Co4Cu5 [I4/mmm, no. 139] | MACE-MPA-0 (machine-learned potential) | ΔE_f 0.1 eV/atom
(NO)(BrF4) [I4cm] | derived from diffusion Monte Carlo on cohesion (with LDA's fixed nodes) and from the RPA on formation and cohesion (on r²SCAN's orbitals) | RPA underbinding in the cohesive energy 0.04 eV/atom
Li2Pd2Cd2InSn [P-4m2, no. 115] | r2SCAN meta-GGA | Drude plasma frequency 6.75 eV | r.m.s. Fermi speed 10.8 ×10⁵ m/s | product of electrical resistivity ρ and carrier mean free path λ 11.8 ×10⁻¹⁶ Ω m² | ω_p,min 6.28 eV | highest plasma frequency ω_p in any direction 6.97 eV | electrical resistivity times electron mean free path (ρ·λ) for transport along the best axis 11.1 ×10⁻¹⁶ Ω m²
AgZn2Al3 [Cmc21, no. 36] | r2SCAN meta-GGA | bare intraband plasma frequency ħω_p 5.66 eV | smallest principal value of unscreened ħω_p 4.34 eV | lowest bulk plasmon energy 12.73 eV | LSPR quality factor −ε′/ε″ (λ = 633 nm) 0.32 | solar absorptivity of the opaque material 27 % | visible light transmission (VLT) through a 10 nm film 8 %